DFT results

Crystal & Space group & Theory & Result \\
\hline
RbLiZnS$_2$ & I$\bar{4}$m2 & r²SCAN & electric field gradient (EFG) V$_{zz}$ at rubidium nuclei -1.28 ×10²¹ V/m²; EFG asymmetry parameter η at the Rb site 0.00; magnitude of e²qQ/h at the Rb site 4.14 MHz; frequency of the uppermost Rb NQR line 2.07 MHz; electric field gradient (EFG) V$_{zz}$ at lithium nuclei -0.034 ×10²¹ V/m²; EFG asymmetry parameter η at the Li site 0.00 \\
AgGa$_3$Al$_4$ & Imm2 & r²SCAN & electric field gradient (EFG) V$_{zz}$ at silver nuclei -2.31 ×10²¹ V/m²; EFG asymmetry parameter η at the Ag site 0.86 \\
CsCeS$_2$Cl & P2$_1$/m & r²SCAN+rVV10 & electric field gradient (EFG) V$_{zz}$ at chlorine nuclei 3.27 ×10²¹ V/m²; EFG asymmetry parameter η at the Cl site 0.76; magnitude of e²qQ/h at the Cl site 6.46 MHz; frequency of the uppermost Cl NQR line 3.53 MHz \\
K$_2$UPuO$_6$ & Fm$\bar{3}$m & r²SCAN+U & electric field gradient (EFG) V$_{zz}$ at potassium nuclei 0.062 ×10²¹ V/m²; EFG asymmetry parameter η at the K site 0.00; magnitude of e²qQ/h at the K site 0.091 MHz; frequency of the uppermost K NQR line 0.045 MHz; electric field gradient (EFG) V$_{zz}$ at oxygen nuclei 2.19 ×10²¹ V/m²; EFG asymmetry parameter η at the O site 0.17 \\
Co$_3$Se$_8$ & R$\bar{3}$ & r²SCAN & electric field gradient (EFG) V$_{zz}$ at cobalt nuclei 2.85 ×10²¹ V/m²; EFG asymmetry parameter η at the Co site 0.95; magnitude of e²qQ/h at the Co site 29.0 MHz; frequency of the uppermost Co NQR line 5.61 MHz \\
Sr$_2$ScMoO$_6$ & C2/m & r²SCAN+U & electric field gradient (EFG) V$_{zz}$ at strontium nuclei -2.44 ×10²¹ V/m²; EFG asymmetry parameter η at the Sr site 0.46; magnitude of e²qQ/h at the Sr site 18.0 MHz; frequency of the uppermost Sr NQR line 2.95 MHz; electric field gradient (EFG) V$_{zz}$ at scandium nuclei 1.76 ×10²¹ V/m²; EFG asymmetry parameter η at the Sc site 0.43 \\
RuPdGaAl & Pmmm & r²SCAN & electric field gradient (EFG) V$_{zz}$ at ruthenium nuclei 0.93 ×10²¹ V/m²; EFG asymmetry parameter η at the Ru site 0.29; magnitude of e²qQ/h at the Ru site 10.3 MHz; frequency of the uppermost Ru NQR line 3.05 MHz; electric field gradient (EFG) V$_{zz}$ at palladium nuclei 6.10 ×10²¹ V/m²; EFG asymmetry parameter η at the Pd site 0.08 \\
Mg$_2$PdCu$_2$ & R$\bar{3}$m & r²SCAN & electric field gradient (EFG) V$_{zz}$ at magnesium nuclei 0.97 ×10²¹ V/m²; EFG asymmetry parameter η at the Mg site 0.00; magnitude of e²qQ/h at the Mg site 4.68 MHz; frequency of the uppermost Mg NQR line 1.40 MHz; electric field gradient (EFG) V$_{zz}$ at palladium nuclei -9.94 ×10²¹ V/m²; EFG asymmetry parameter η at the Pd site 0.00 \\
Na$_2$PbO$_3$ & C2/m & r²SCAN & electric field gradient (EFG) V$_{zz}$ at lead nuclei 5.97 ×10²¹ V/m²; EFG asymmetry parameter η at the Pb site 0.35 \\
Mg$_2$RhPd & P4/mmm & r²SCAN & electric field gradient (EFG) V$_{zz}$ at palladium nuclei 3.38 ×10²¹ V/m²; EFG asymmetry parameter η at the Pd site 0.00; magnitude of e²qQ/h at the Pd site 53.9 MHz; frequency of the uppermost Pd NQR line 16.2 MHz \\
CaBi$_2$GaO$_6$ & R3 & r²SCAN & electric field gradient (EFG) V$_{zz}$ at calcium nuclei 1.80 ×10²¹ V/m²; EFG asymmetry parameter η at the Ca site 0.00; magnitude of e²qQ/h at the Ca site 1.77 MHz; frequency of the uppermost Ca NQR line 0.380 MHz; electric field gradient (EFG) V$_{zz}$ at gallium nuclei 1.88 ×10²¹ V/m²; EFG asymmetry parameter η at the Ga site 0.00 \\
Ca$_3$Bi$_2$Sb & P6$_3$/mcm & r²SCAN+rVV10 & electric field gradient (EFG) V$_{zz}$ at calcium nuclei -0.44 ×10²¹ V/m²; EFG asymmetry parameter η at the Ca site 0.98; magnitude of e²qQ/h at the Ca site 0.434 MHz; frequency of the uppermost Ca NQR line 0.083 MHz; electric field gradient (EFG) V$_{zz}$ at bismuth nuclei 93.3 ×10²¹ V/m²; EFG asymmetry parameter η at the Bi site 0.00 \\
GdPdIn & P$\bar{6}$2m & r²SCAN & electric field gradient (EFG) V$_{zz}$ at gadolinium nuclei 3.12 ×10²¹ V/m²; EFG asymmetry parameter η at the Gd site 0.65; magnitude of e²qQ/h at the Gd site 95.9 MHz; frequency of the uppermost Gd NQR line 51.2 MHz; electric field gradient (EFG) V$_{zz}$ at indium nuclei -3.68 ×10²¹ V/m²; EFG asymmetry parameter η at the In site 0.27 \\
Cs$_4$NpO$_5$ & I4 & r²SCAN+U & electric field gradient (EFG) V$_{zz}$ at cesium nuclei 12.4 ×10²¹ V/m²; EFG asymmetry parameter η at the Cs site 0.93; magnitude of e²qQ/h at the Cs site 1.02 MHz; frequency of the uppermost Cs NQR line 0.199 MHz \\
EuPb$_2$Bi & P4/mmm & r²SCAN+rVV10 & electric field gradient (EFG) V$_{zz}$ at bismuth nuclei 60.2 ×10²¹ V/m²; EFG asymmetry parameter η at the Bi site 0.00; magnitude of e²qQ/h at the Bi site 614 MHz; frequency of the uppermost Bi NQR line 102 MHz \\
Ni2Rh2IrPt2 & C2/m & r²SCAN & electric field gradient (EFG) V$_{zz}$ at nickel nuclei -2.47 ×10²¹ V/m²; EFG asymmetry parameter η at the Ni site 0.37; magnitude of e²qQ/h at the Ni site 9.67 MHz; frequency of the uppermost Ni NQR line 4.94 MHz; electric field gradient (EFG) V$_{zz}$ at rhodium nuclei 0.38 ×10²¹ V/m² \\
EuHfSi$_2$O$_7$ & C2 & r²SCAN & electric field gradient (EFG) V$_{zz}$ at europium nuclei 27.3 ×10²¹ V/m²; EFG asymmetry parameter η at the Eu site 0.65; magnitude of e²qQ/h at the Eu site 596 MHz; frequency of the uppermost Eu NQR line 167 MHz; electric field gradient (EFG) V$_{zz}$ at hafnium nuclei -14.7 ×10²¹ V/m²; EFG asymmetry parameter η at the Hf site 0.35 \\
Y2Pd4InAl & P-3m1 & r²SCAN & electric field gradient (EFG) V$_{zz}$ at yttrium nuclei -4.83 ×10²¹ V/m²; EFG asymmetry parameter η at the Y site 0.00; electric field gradient (EFG) V$_{zz}$ at indium nuclei 15.3 ×10²¹ V/m²; EFG asymmetry parameter η at the In site 0.00; magnitude of e²qQ/h at the In site 286 MHz; frequency of the uppermost In NQR line 47.7 MHz \\
Ba$_2$MgRe$_2$N$_6$ & R$\bar{3}$m & r²SCAN & electric field gradient (EFG) V$_{zz}$ at nitrogen nuclei 7.26 ×10²¹ V/m²; EFG asymmetry parameter η at the N site 0.29; magnitude of e²qQ/h at the N site 3.59 MHz; frequency of the uppermost N NQR line 2.95 MHz \\
BaV$_2$Cl$_6$ & P$\bar{3}$1m & r²SCAN+U+rVV10 & electric field gradient (EFG) V$_{zz}$ at barium nuclei -5.13 ×10²¹ V/m²; EFG asymmetry parameter η at the Ba site 0.00; magnitude of e²qQ/h at the Ba site 29.3 MHz; frequency of the uppermost Ba NQR line 14.6 MHz; electric field gradient (EFG) V$_{zz}$ at vanadium nuclei 0.32 ×10²¹ V/m²; EFG asymmetry parameter η at the V site 0.00 \\
SrY$_2$S$_4$ & Pnma & r²SCAN & electric field gradient (EFG) V$_{zz}$ at strontium nuclei -0.147 ×10²¹ V/m²; EFG asymmetry parameter η at the Sr site 0.43; magnitude of e²qQ/h at the Sr site 1.09 MHz; frequency of the uppermost Sr NQR line 0.178 MHz \\
CrAl$_{14}$ & P4$_2$/mnm & r²SCAN & electric field gradient (EFG) V$_{zz}$ at chromium nuclei 0.68 ×10²¹ V/m²; EFG asymmetry parameter η at the Cr site 0.77; magnitude of e²qQ/h at the Cr site 2.46 MHz; frequency of the uppermost Cr NQR line 1.34 MHz \\
KNpN2 & C2/m & r²SCAN & electric field gradient (EFG) V$_{zz}$ at potassium nuclei -4.17 ×10²¹ V/m²; EFG asymmetry parameter η at the K site 0.41; magnitude of e²qQ/h at the K site 6.09 MHz; frequency of the uppermost K NQR line 3.13 MHz; electric field gradient (EFG) V$_{zz}$ at nitrogen nuclei -0.69 ×10²¹ V/m²; EFG asymmetry parameter η at the N site 0.57 \\
C$_{18}$H$_{11}$BrN$_3$O$_4$Re & P$\bar{1}$ & r²SCAN+rVV10 & electric field gradient (EFG) V$_{zz}$ at rhenium nuclei 18.6 ×10²¹ V/m²; EFG asymmetry parameter η at the Re site 0.54; magnitude of e²qQ/h at the Re site 871 MHz; frequency of the uppermost Re NQR line 248 MHz; electric field gradient (EFG) V$_{zz}$ at bromine nuclei 24.3 ×10²¹ V/m²; EFG asymmetry parameter η at the Br site 0.25 \\
KCdBe$_2$F$_8$ & C2/m & r²SCAN & electric field gradient (EFG) V$_{zz}$ at beryllium nuclei 0.38 ×10²¹ V/m²; EFG asymmetry parameter η at the Be site 0.09; magnitude of e²qQ/h at the Be site 0.488 MHz; frequency of the uppermost Be NQR line 0.244 MHz \\
LaNiCuSn$_2$ & P4/nmm & r²SCAN & electric field gradient (EFG) V$_{zz}$ at lanthanum nuclei 2.90 ×10²¹ V/m²; EFG asymmetry parameter η at the La site 0.00; magnitude of e²qQ/h at the La site 14.4 MHz; frequency of the uppermost La NQR line 3.10 MHz; electric field gradient (EFG) V$_{zz}$ at nickel nuclei -0.48 ×10²¹ V/m²; EFG asymmetry parameter η at the Ni site 0.00 \\
Ti$_3$MoPt & Cmcm & r²SCAN & electric field gradient (EFG) V$_{zz}$ at molybdenum nuclei -2.16 ×10²¹ V/m²; EFG asymmetry parameter η at the Mo site 0.20; magnitude of e²qQ/h at the Mo site 1.15 MHz; frequency of the uppermost Mo NQR line 0.342 MHz \\
Y$_2$Cu$_2$Al & P4/mbm & r²SCAN & electric field gradient (EFG) V$_{zz}$ at yttrium nuclei 2.45 ×10²¹ V/m²; EFG asymmetry parameter η at the Y site 0.02; electric field gradient (EFG) V$_{zz}$ at copper nuclei 5.33 ×10²¹ V/m²; EFG asymmetry parameter η at the Cu site 0.13; magnitude of e²qQ/h at the Cu site 28.3 MHz; frequency of the uppermost Cu NQR line 14.2 MHz \\
LaY$_2$Sn & P4/mmm & r²SCAN & electric field gradient (EFG) V$_{zz}$ at tin nuclei 3.53 ×10²¹ V/m²; EFG asymmetry parameter η at the Sn site 0.00 \\
Ba$_2$UNbO$_6$ & C2/m & r²SCAN+U & electric field gradient (EFG) V$_{zz}$ at barium nuclei 2.15 ×10²¹ V/m²; EFG asymmetry parameter η at the Ba site 0.82; magnitude of e²qQ/h at the Ba site 12.2 MHz; frequency of the uppermost Ba NQR line 6.77 MHz; electric field gradient (EFG) V$_{zz}$ at niobium nuclei 1.99 ×10²¹ V/m²; EFG asymmetry parameter η at the Nb site 0.20 \\
Sc$_6$Sn$_2$O & Fm$\bar{3}$m & r²SCAN & electric field gradient (EFG) V$_{zz}$ at scandium nuclei -3.54 ×10²¹ V/m²; EFG asymmetry parameter η at the Sc site 0.00; magnitude of e²qQ/h at the Sc site 18.8 MHz; frequency of the uppermost Sc NQR line 4.03 MHz; electric field gradient (EFG) V$_{zz}$ at tin nuclei 0.00 ×10²¹ V/m²; electric field gradient (EFG) V$_{zz}$ at oxygen nuclei 0.00 ×10²¹ V/m² \\
Mn$_2$CoZnN & P4/mmm & r²SCAN & electric field gradient (EFG) V$_{zz}$ at nitrogen nuclei 0.04 ×10²¹ V/m²; EFG asymmetry parameter η at the N site 0.00; magnitude of e²qQ/h at the N site 0.022 MHz; frequency of the uppermost N NQR line 0.017 MHz \\